Calculated properties

compound; space group; system; theory; remark; result
Ba2CmSbO6; R-3; -; DFT (r2SCAN); -; "energy above hull 0.0 meV/atom; cohesive energy 5.57 eV/atom; density 7.84 g/cm³; net moment 0.00 μB per formula unit; formation energy with spin-orbit coupling -2.821 eV/atom"
intermetallic CeIrIn2; No. 63; -; DFT (r2SCAN); -; formation energy -0.66 eV/atom
Ge3As2Sb; No. 12; under biaxial strain of +1.5% in the (001) plane; PBEsol+D3; doubtful: it relaxed to a cell whose proportions differ from the given one's by over 8%; "energy relative to the unstrained cell 4.499 meV/atom; mean in-plane stress, positive in tension 1.864 GPa"
VTaNbC3 (vanadium tantalum niobium carbide); No. 107; (110) surface, 8.7 Å thick; vdW-DF2; doubtful: it includes the strain energy of another functional's geometry; surface energy 1.08 J/m2